{"compound": "LiNO3", "space_group": "R-3c", "method": "SevenNet-0 (machine-learned potential)", "unit cell volume (hexagonal axes) [Å³]": 302.0, "number of atoms in the cell": 30}
{"compound": "BaYZn4", "space_group": "Immm", "method": "rev-vdW-DF2", "volume of the conventional unit cell (Z = 2) [Å³]": 287.7, "volume per atom [Å³]": 23.98}
{"compound": "Rb2SiS3", "space_group": "C2/m", "method": "r2SCAN", "volume of the unit cell (24 atoms) [Å³]": 720.7}
{"compound": "ScAgZrSe4", "space_group": "Imma", "method": "PBEsol", "volume of the conventional unit cell [Å³]": 682.0, "number of formula units Z": 4}
{"compound": "Rb3NaCr2O8", "space_group": "P-3m1", "method": "r2SCAN", "unit-cell volume [Å³]": 238.1, "number of atoms in the cell": 14}
{"compound": "SrSn2Te3", "space_group": "P-3m1", "method": "PBEsol", "unit cell volume [Å³]": 198.8, "number of atoms in the cell": 6}
{"compound": "BaAg2Ga2", "space_group": "I4/mmm", "method": "r2SCAN", "unit-cell volume (10 atoms) [Å³]": 234.4, "volume per atom [Å³]": 23.44}
{"compound": "Ag2CdMg", "space_group": "P4/mmm", "method": "PBE", "unit cell volume [Å³]": 75.91, "number of formula units Z": 1}
{"compound": "Ca2FeO3Cl", "space_group": "P4/nmm", "method": "r²SCAN+U", "unit cell volume [Å³]": 201.9, "number of atoms in the cell": 14, "volume per atom [Å³]": 14.42}
{"compound": "Cd4HgS4Te", "space_group": "Cm", "method": "PET-MAD-S 1.6 (machine-learned potential)", "unit cell volume (20 atoms) [Å³]": 543.6}
{"compound": "MgZrPdCu", "space_group": "F-43m", "method": "PBEsol", "cell volume (Z = 4) [Å³]": 262.9, "volume per atom [Å³]": 16.43}
{"compound": "Pb3Si11", "space_group": "I-4m2", "method": "PET-OMat-S (machine-learned potential)", "volume of the conventional unit cell [Å³]": 679.0, "number of atoms in the cell": 28}
{"compound": "Na2OsSbO6", "space_group": "R32", "method": "r²SCAN+rVV10", "cell volume (hexagonal axes) [Å³]": 666.0, "number of formula units Z": 6}
{"compound": "KClO2", "space_group": "Cmcm", "method": "r2SCAN", "unit-cell volume [Å³]": 285.6, "number of formula units Z": 4}
{"compound": "LaCuGe", "space_group": "I41md", "method": "r2SCAN", "unit cell volume (12 atoms) [Å³]": 264.2}
{"compound": "CsPdH3", "space_group": "Immm", "method": "r²SCAN+rVV10", "volume of the conventional unit cell (20 atoms) [Å³]": 387.6}
{"compound": "Y2Ag2TeSe3", "space_group": "Cm", "method": "r2SCAN", "cell volume (16 atoms) [Å³]": 413.9, "volume per atom [Å³]": 25.87}
{"compound": "Pb3ZnSTe2Se", "space_group": "Pm", "method": "HSE06", "cell volume (8 atoms) [Å³]": 251.3}
{"compound": "LaScP2", "space_group": "P4/mmm", "method": "HSE06", "unit cell volume [Å³]": 94.30, "number of atoms in the cell": 4, "volume per atom [Å³]": 23.58}
{"compound": "Ag3Cd", "space_group": "Pm-3m", "method": "PET-OMAD-S (machine-learned potential)", "unit-cell volume [Å³]": 69.24, "number of atoms in the cell": 4}
{"compound": "Ca5Se4Te", "space_group": "Immm", "method": "HSE06", "volume of the conventional unit cell (20 atoms) [Å³]": 549.4, "volume per atom [Å³]": 27.47}
{"compound": "Nb6TaMo", "space_group": "Cmcm", "method": "PBEsol", "cell volume [Å³]": 549.1, "number of formula units Z": 4}
{"compound": "Cs3C8", "space_group": "P-6m2", "method": "r²SCAN+rVV10", "conventional cell volume [Å³]": 330.0, "number of formula units Z": 1, "volume per atom [Å³]": 30.00}
{"compound": "BeHg3S4", "space_group": "I-42m", "method": "PET-OMat-S+D3(BJ) (machine-learned potential)", "cell volume V (16 atoms) [Å³]": 354.7}
{"compound": "rutile VO2", "space_group": "P42/mnm", "method": "r2SCAN", "volume of the unit cell [Å³]": 58.32, "number of atoms in the cell": 6, "volume per atom [Å³]": 9.720}
{"compound": "In4PAs3", "space_group": "Pm", "method": "r2SCAN", "unit cell volume [Å³]": 222.2, "number of formula units Z": 1, "volume per atom [Å³]": 27.77}
{"compound": "Zr2Ti2S7Se", "space_group": "Cm", "method": "r2SCAN", "unit cell volume [Å³]": 532.5, "number of formula units Z": 2, "volume per atom [Å³]": 22.19}
{"compound": "ordered K0.5Na0.5C", "space_group": "Pmmn", "method": "r2SCAN", "unit cell volume [Å³]": 159.6, "number of atoms in the cell": 8}
{"compound": "Au", "space_group": "Im-3m", "method": "EAM (force field)", "volume of the unit cell (2 atoms) [Å³]": 33.91, "volume per atom [Å³]": 16.96}
{"compound": "LiCa7V4O12", "space_group": "P3m1", "method": "HSE06", "unit-cell volume [Å³]": 287.8, "number of formula units Z": 1, "volume per atom [Å³]": 11.99}
{"compound": "MoPdNi4", "space_group": "F-43m", "method": "EAM (force field)", "unit-cell volume (24 atoms) [Å³]": 304.2}
{"compound": "TiHfCN", "space_group": "P4/mmm", "method": "r2SCAN", "cell volume V (Z = 1) [Å³]": 43.92, "volume per atom [Å³]": 10.98}